Calculated properties

- Sr4SbAsO (I4mm): r²SCAN+rVV10 root-mean-square displacement of Sr along one axis at 0 K 0.046 Å, root-mean-square displacement of Sb along one axis at 0 K 0.040 Å, root-mean-square displacement of As along one axis at 0 K 0.046 Å, root-mean-square displacement of O along one axis at 0 K 0.061 Å
- GeO3Sn (R-3): r²SCAN+rVV10 root-mean-square displacement of Sn along one axis at 0 K 0.036 Å, root-mean-square displacement of Ge along one axis at 0 K 0.035 Å, root-mean-square displacement of O along one axis at 0 K 0.053 Å
- YNiSi (Pnma): DFT-r2SCAN root-mean-square displacement of Y along one axis at 0 K 0.038 Å, root-mean-square displacement of Ni along one axis at 0 K 0.046 Å, root-mean-square displacement of Si along one axis at 0 K 0.050 Å
- MnPd4 (I4/m): DFT-r2SCAN root-mean-square displacement of Mn along one axis at 0 K 0.045 Å, root-mean-square displacement of Pd along one axis at 0 K 0.036 Å
- Mg23Sr6 (Fm-3m): DFT-r2SCAN root-mean-square displacement of Sr along one axis at 0 K 0.050 Å, root-mean-square displacement of Mg along one axis at 0 K 0.067 Å
- KGdW2O8 (C2/c): DFT-r2SCAN root-mean-square displacement of K along one axis at 0 K 0.062 Å, root-mean-square displacement of Gd along one axis at 0 K 0.031 Å, root-mean-square displacement of W along one axis at 0 K 0.028 Å, root-mean-square displacement of O along one axis at 0 K 0.057 Å
- Ag2In2Se3Te (C2): r²SCAN+rVV10 root-mean-square displacement of Ag along one axis at 0 K 0.058 Å, root-mean-square displacement of In along one axis at 0 K 0.045 Å, root-mean-square displacement of Te along one axis at 0 K 0.044 Å, root-mean-square displacement of Se along one axis at 0 K 0.048 Å
- melilite-type Be2Gd2GeO7: DFT-r2SCAN root-mean-square displacement of Gd along one axis at 0 K 0.031 Å, root-mean-square displacement of Be along one axis at 0 K 0.057 Å, root-mean-square displacement of Ge along one axis at 0 K 0.033 Å, root-mean-square displacement of O along one axis at 0 K 0.054 Å
- InKTe2 (I4/mcm): r²SCAN+rVV10 root-mean-square displacement of K along one axis at 0 K 0.068 Å, root-mean-square displacement of In along one axis at 0 K 0.044 Å, root-mean-square displacement of Te along one axis at 0 K 0.044 Å
- LaOPZn (P4/nmm): DFT-r2SCAN root-mean-square displacement of La along one axis at 0 K 0.033 Å, root-mean-square displacement of Zn along one axis at 0 K 0.048 Å, root-mean-square displacement of P along one axis at 0 K 0.051 Å, root-mean-square displacement of O along one axis at 0 K 0.056 Å
- CaCs2F4 (I4/mmm): DFT-r2SCAN root-mean-square displacement of Cs along one axis at 0 K 0.047 Å, root-mean-square displacement of Ca along one axis at 0 K 0.047 Å, root-mean-square displacement of F along one axis at 0 K 0.077 Å
- In2O8SnTe (Cmmm): DFT-r2SCAN root-mean-square displacement of In along one axis at 0 K 0.032 Å, root-mean-square displacement of Sn along one axis at 0 K 0.031 Å, root-mean-square displacement of Te along one axis at 0 K 0.027 Å, root-mean-square displacement of O along one axis at 0 K 0.055 Å
- CaMg2Rh (Pnma): DFT-r2SCAN root-mean-square displacement of Ca along one axis at 0 K 0.055 Å, root-mean-square displacement of Mg along one axis at 0 K 0.060 Å, root-mean-square displacement of Rh along one axis at 0 K 0.043 Å
- perovskite-type BNdRh3: DFT-r2SCAN root-mean-square displacement of Nd along one axis at 0 K 0.032 Å, root-mean-square displacement of Rh along one axis at 0 K 0.036 Å, root-mean-square displacement of B along one axis at 0 K 0.059 Å
- stibnite S3Sb2: r²SCAN+rVV10 root-mean-square displacement of Sb along one axis at 0 K 0.044 Å, root-mean-square displacement of S along one axis at 0 K 0.056 Å
- CLaO (C2/m): DFT-r2SCAN root-mean-square displacement of La along one axis at 0 K 0.033 Å, root-mean-square displacement of C along one axis at 0 K 0.072 Å, root-mean-square displacement of O along one axis at 0 K 0.059 Å
- Tl2Nb6VCl18 (R-3): r²SCAN+U root-mean-square displacement of Tl along one axis at 0 K 0.055 Å, root-mean-square displacement of Nb along one axis at 0 K 0.035 Å, root-mean-square displacement of V along one axis at 0 K 0.047 Å, root-mean-square displacement of Cl along one axis at 0 K 0.055 Å
- CoCrFeO4 (Imma): r²SCAN+U root-mean-square displacement of Co along one axis at 0 K 0.039 Å, root-mean-square displacement of Fe along one axis at 0 K 0.038 Å, root-mean-square displacement of Cr along one axis at 0 K 0.036 Å, root-mean-square displacement of O along one axis at 0 K 0.052 Å
- Sb8Te9 (R-3m): r²SCAN+rVV10 root-mean-square displacement of Sb along one axis at 0 K 0.044 Å, root-mean-square displacement of Te along one axis at 0 K 0.041 Å
- Co2O6Te (P4_2/mnm): r²SCAN+U root-mean-square displacement of Co along one axis at 0 K 0.031 Å, root-mean-square displacement of Te along one axis at 0 K 0.026 Å, root-mean-square displacement of O along one axis at 0 K 0.051 Å
- CsMnO4 (Pnma): DFT-r2SCAN root-mean-square displacement of Cs along one axis at 0 K 0.051 Å, root-mean-square displacement of Mn along one axis at 0 K 0.053 Å, root-mean-square displacement of O along one axis at 0 K 0.082 Å
- LiSe2Y (R-3m): DFT-r2SCAN root-mean-square displacement of Li along one axis at 0 K 0.121 Å, root-mean-square displacement of Y along one axis at 0 K 0.041 Å, root-mean-square displacement of Se along one axis at 0 K 0.043 Å
- HfVO4 (C2/m): r²SCAN+U root-mean-square displacement of Hf along one axis at 0 K 0.028 Å, root-mean-square displacement of V along one axis at 0 K 0.037 Å, root-mean-square displacement of O along one axis at 0 K 0.058 Å
- stannite Cu2GeSe4Zn: DFT-r2SCAN root-mean-square displacement of Cu along one axis at 0 K 0.053 Å, root-mean-square displacement of Zn along one axis at 0 K 0.049 Å, root-mean-square displacement of Ge along one axis at 0 K 0.041 Å, root-mean-square displacement of Se along one axis at 0 K 0.042 Å
- NiO2 (P63mc): r²SCAN+U+rVV10 root-mean-square displacement of Ni along one axis at 0 K 0.034 Å, root-mean-square displacement of O along one axis at 0 K 0.050 Å
- ClLuO4W (P-1): DFT-r2SCAN root-mean-square displacement of Lu along one axis at 0 K 0.032 Å, root-mean-square displacement of W along one axis at 0 K 0.030 Å, root-mean-square displacement of O along one axis at 0 K 0.063 Å, root-mean-square displacement of Cl along one axis at 0 K 0.059 Å
- GeI2 (P6_3mc): r²SCAN+rVV10 root-mean-square displacement of Ge along one axis at 0 K 0.057 Å, root-mean-square displacement of I along one axis at 0 K 0.045 Å
- BaYF5 (C2/c): DFT-r2SCAN root-mean-square displacement of Ba along one axis at 0 K 0.037 Å, root-mean-square displacement of Y along one axis at 0 K 0.036 Å, root-mean-square displacement of F along one axis at 0 K 0.064 Å
- Si2Te3 (P-31m): r²SCAN+rVV10 root-mean-square displacement of Si along one axis at 0 K 0.056 Å, root-mean-square displacement of Te along one axis at 0 K 0.042 Å
- F6FeRh (R-3): r²SCAN+U root-mean-square displacement of Fe along one axis at 0 K 0.039 Å, root-mean-square displacement of Rh along one axis at 0 K 0.032 Å, root-mean-square displacement of F along one axis at 0 K 0.060 Å
- PbCl2-type Cl2Eu: r²SCAN+rVV10 root-mean-square displacement of Eu along one axis at 0 K 0.041 Å, root-mean-square displacement of Cl along one axis at 0 K 0.059 Å
- beta-SeTi2: DFT-r2SCAN root-mean-square displacement of Ti along one axis at 0 K 0.042 Å, root-mean-square displacement of Se along one axis at 0 K 0.036 Å